Calculated properties

W2O2Cl3F3 in Pm, no. 6
functional: HSE
remark: doubtful: it includes the strain energy of another functional's geometry
energy of mixing ΔE_mix (reference states: WOF3 and WOCl3, both in space group Cmcm): -70.94 meV atom⁻¹